{"formula": "HfNbZr3", "sg": "P-1, triclinic", "xc": "PBEsol", "bulk modulus [GPa]": 106}
{"formula": "Li3O8Sc5", "sg": "R-3m, rhombohedral", "xc": "r2SCAN", "bulk modulus [GPa]": 142}
{"formula": "F6MnZn", "sg": "R-3, rhombohedral", "xc": "r²SCAN+U", "mass-specific isochoric heat capacity at 298 K [kJ/(kg K)]": 0.686}
{"formula": "(111)-oriented In3Nb12Ta surface", "sg": "Fm-3, cubic", "xc": "r2SCAN", "vacuum work function [eV]": 3.91}